{"compound": "Bi2Sr2O5", "space_group": "No. 62", "method": "SevenNet-l3i5 (machine-learned potential)", "enthalpy of formation [eV/atom]": -1.96}
{"compound": "AgV2AsO8", "space_group": "P-3m1", "method": "r²SCAN", "enthalpy of formation [eV/atom]": -1.78}